First-principles data

Within r²SCAN, tetragonal Pd-Pt compound PdPt5 in P4/mmm, #123 is found to have a plasma frequency of 7.52 eV, a rms Fermi velocity of 4.37 ×10⁵ m/s, a resistivity times mean free path of 4.60 ×10⁻¹⁶ Ω m², a lowest plasma frequency of 7.27 eV, a highest plasma frequency of 7.64 eV and a resistivity times mean free path along best axis of 4.45 ×10⁻¹⁶ Ω m². trigonal Ir-Pd-Pt compound IrPd7Pt4 in P-3m1, #164 was studied in r²SCAN, where its plasma frequency equals 6.01 eV, its rms Fermi velocity equals 3.69 ×10⁵ m/s, its resistivity times mean free path equals 6.09 ×10⁻¹⁶ Ω m², its lowest plasma frequency equals 4.21 eV, its highest plasma frequency equals 6.73 eV and its resistivity times mean free path along best axis equals 4.92 ×10⁻¹⁶ Ω m². Within r²SCAN, DyAl2Si2 in P-3m1 is found to have a plasma frequency of 4.83 eV, a rms Fermi velocity of 7.79 ×10⁵ m/s, a resistivity times mean free path of 17.5 ×10⁻¹⁶ Ω m², a lowest plasma frequency of 1.71 eV, a highest plasma frequency of 5.80 eV and a resistivity times mean free path along best axis of 12.4 ×10⁻¹⁶ Ω m². Within r²SCAN, orthorhombic Ta-V-Rh compound TaV2Rh in Ama2, #40 is found to have a plasma frequency of 3.57 eV, a rms Fermi velocity of 3.86 ×10⁵ m/s, a resistivity times mean free path of 15.4 ×10⁻¹⁶ Ω m², a lowest plasma frequency of 3.50 eV, a highest plasma frequency of 3.61 eV and a resistivity times mean free path along best axis of 15.0 ×10⁻¹⁶ Ω m². Within r²SCAN, NaRa3PdO6 in R-3c is found to have a plasma frequency of 0.86 eV, a rms Fermi velocity of 0.94 ×10⁵ m/s, a resistivity times mean free path of 67.9 ×10⁻¹⁶ Ω m², a lowest plasma frequency of 0.83 eV, a highest plasma frequency of 0.88 eV and a resistivity times mean free path along best axis of 62.9 ×10⁻¹⁶ Ω m². tetragonal MnFe4IrSi2 (manganese iron iridium silicide) in P-4m2, #115 was studied in r²SCAN, where its plasma frequency equals 4.81 eV, its rms Fermi velocity equals 4.79 ×10⁵ m/s, its resistivity times mean free path equals 11.7 ×10⁻¹⁶ Ω m², its lowest plasma frequency equals 4.21 eV, its highest plasma frequency equals 5.09 eV and its resistivity times mean free path along best axis equals 10.3 ×10⁻¹⁶ Ω m². orthorhombic Ca-Au-Zn compound Ca2Au9Zn3 in C222, #21 was studied in r²SCAN, where its plasma frequency equals 5.17 eV, its rms Fermi velocity equals 8.76 ×10⁵ m/s, its resistivity times mean free path equals 17.1 ×10⁻¹⁶ Ω m², its lowest plasma frequency equals 5.06 eV, its highest plasma frequency equals 5.31 eV and its resistivity times mean free path along best axis equals 16.1 ×10⁻¹⁶ Ω m². Within r²SCAN, tetragonal La-Ir-Ag-Ga compound La2Ir3AgGa4 in P-4m2, #115 is found to have a plasma frequency of 3.79 eV, a rms Fermi velocity of 3.59 ×10⁵ m/s, a resistivity times mean free path of 13.3 ×10⁻¹⁶ Ω m², a lowest plasma frequency of 2.17 eV, a highest plasma frequency of 4.39 eV and a resistivity times mean free path along best axis of 10.0 ×10⁻¹⁶ Ω m². Within r²SCAN, rhombohedral Hf-Ti-Nb compound Hf2Ti2Nb3 in R-3m, #166 is found to have a plasma frequency of 2.77 eV, a rms Fermi velocity of 2.10 ×10⁵ m/s, a resistivity times mean free path of 15.1 ×10⁻¹⁶ Ω m², a lowest plasma frequency of 2.62 eV, a highest plasma frequency of 3.05 eV and a resistivity times mean free path along best axis of 13.0 ×10⁻¹⁶ Ω m². tetragonal Ta4NiAs (tantalum nickel arsenide) in I422, #97 was studied in r²SCAN, where its plasma frequency equals 3.27 eV, its rms Fermi velocity equals 3.61 ×10⁵ m/s, its resistivity times mean free path equals 17.2 ×10⁻¹⁶ Ω m², its lowest plasma frequency equals 2.58 eV, its highest plasma frequency equals 4.33 eV and its resistivity times mean free path along best axis equals 9.90 ×10⁻¹⁶ Ω m². Within r²SCAN, orthorhombic Sc-Pd-In compound ScPd6In5 in Cmmm, #65 is found to have a plasma frequency of 5.28 eV, a rms Fermi velocity of 7.57 ×10⁵ m/s, a resistivity times mean free path of 13.8 ×10⁻¹⁶ Ω m², a lowest plasma frequency of 4.83 eV, a highest plasma frequency of 6.01 eV and a resistivity times mean free path along best axis of 11.2 ×10⁻¹⁶ Ω m². trigonal Y-Pt-Zn-Ga compound YPt2ZnGa2 in P-3m1, #164 was studied in r²SCAN, where its plasma frequency equals 5.90 eV, its rms Fermi velocity equals 7.84 ×10⁵ m/s, its resistivity times mean free path equals 11.7 ×10⁻¹⁶ Ω m², its lowest plasma frequency equals 4.51 eV, its highest plasma frequency equals 6.49 eV and its resistivity times mean free path along best axis equals 10.2 ×10⁻¹⁶ Ω m².